r²SCAN gives LaRuSn2 (P2_1/m, monoclinic) a unit cell volume (Z = 2) of 201.5 Å³ and a volume per atom of 25.19 Å³.

r²SCAN gives BaRu2SiP (I4mm) a conventional cell volume (Z = 2) of 201.7 Å³.

GGA-PBEsol gives YScAl4N6 (Pm, monoclinic) a unit cell volume of 119.4 Å³ and a number of atoms in the cell of 12.

r²SCAN predicts that Ti4Cd2O (C2/m, monoclinic) has a unit-cell volume of 225.3 Å³ and a number of formula units Z of 2.

GGA-PBEsol predicts that Mg2Cu (P6_222, hexagonal) has a cell volume of 317.5 Å³ and a number of formula units Z of 6.

r²SCAN gives Mo5Al (C2/m, monoclinic) a unit-cell volume (Z = 2) of 185.6 Å³.

PET-MAD-S 1.6 (machine-learned potential) gives SnTiO2Se (Pmm2, orthorhombic) (remark: doubtful: it relaxed to a cell whose proportions differ from the given one's by over 8%) a unit cell volume (5 atoms) of 90.94 Å³ and a volume per atom of 18.19 Å³.

CHGNet 0.3.0 (machine-learned potential) gives Nb3GeS4O (P-6m2) a unit cell volume of 163.4 Å³ and a number of formula units Z of 1.

HSE06+D3 gives CsAg5Te3 (P4_2/mnm, tetragonal) a unit cell volume of 924.1 Å³ and a number of atoms in the cell of 36.

r²SCAN predicts that Ir8Ga (I4/mmm, tetragonal) has a conventional cell volume (18 atoms) of 258.1 Å³.

PET-MAD-S 1.6 (machine-learned potential) gives Ti5WZn2 (I4/mmm, tetragonal) a unit cell volume (Z = 2) of 254.1 Å³.

r²SCAN gives LaSn3Si3 (P-3, trigonal) a cell volume (Z = 10) of 1709 Å³.

r2SCAN+rVV10 gives Sc3Te2Se2 (C2/m) a unit-cell volume (Z = 2) of 350.6 Å³ and a volume per atom of 25.04 Å³.

EAM (force field) predicts that CoPtNi (Imm2) has a cell volume V (Z = 2) of 71.97 Å³ and a volume per atom of 12.00 Å³.

DFT-LDA predicts that Ca2CuO2Cl2 (calcium copper oxychloride) (I4/mmm, tetragonal) has a unit cell volume (14 atoms) of 208.4 Å³.

vdW-DF2 gives Hg4CdSSe4 (Imm2, orthorhombic) a unit cell volume of 656.5 Å³, a number of formula units Z of 2 and a volume per atom of 32.83 Å³.

r2SCAN+rVV10 predicts that NiTiSnSe3 (P2_1/m, monoclinic) has a unit-cell volume of 250.6 Å³ and a number of formula units Z of 2.

r²SCAN predicts that Hf3V7CrAl (P3m1, trigonal) has a cell volume of 194.2 Å³ and a number of atoms in the cell of 12.

r²SCAN predicts that SrTiF6 (R-3m) has a conventional cell volume (hexagonal axes) of 309.8 Å³ and a number of atoms in the cell of 24.

PET-OMat-S (machine-learned potential) predicts that SbTe4 (P4/mcc) has a volume of the unit cell of 340.7 Å³ and a number of atoms in the cell of 10.

PET-OMat-S (machine-learned potential) gives Cd5ZnS2Te4 (Cm, monoclinic) a unit cell volume of 755.6 Å³ and a number of atoms in the cell of 24.

EAM (force field) gives Co8Au (I4/mmm, tetragonal) a unit cell volume (Z = 2) of 212.7 Å³.

EAM (force field) predicts that Ni4Cu2Ag (Amm2, orthorhombic) has a volume of the unit cell (28 atoms) of 343.8 Å³.

r2SCAN+rVV10 gives SrSe2 (I4/mcm, tetragonal) a volume of the unit cell (12 atoms) of 328.0 Å³.

GGA-PBEsol predicts that Ti4N3O (Cmmm, orthorhombic) has a unit cell volume (16 atoms) of 150.5 Å³.

GGA-PBEsol predicts that Zn2HfZrO6 (R3, rhombohedral) has a unit cell volume (hexagonal axes) of 345.5 Å³ and a number of formula units Z of 3.

HSE gives Fr2YInI6 (Fm-3m, cubic) a cell volume (Z = 4) of 2069 Å³.

vdW-DF2 predicts that ScOI (scandium oxyiodide) (C2/m, monoclinic) has a unit cell volume of 584.3 Å³ and a number of atoms in the cell of 24.

r2SCAN+rVV10 gives Cs3Rb4Na2As3 (P-3m1) a unit cell volume (Z = 1) of 416.5 Å³.

r2SCAN+rVV10 gives ordered SrPdSb0.25As0.75 (Imm2, orthorhombic) a conventional cell volume of 582.9 Å³ and a number of atoms in the cell of 24.

GGA-PBEsol gives Cr4VN5 (R-3m, rhombohedral) a conventional cell volume (hexagonal axes) of 253.2 Å³ and a number of atoms in the cell of 30.

GGA-PBEsol predicts that Zr5CN4 (C2/m, monoclinic) has a unit-cell volume of 239.6 Å³, a number of formula units Z of 2 and a volume per atom of 11.98 Å³.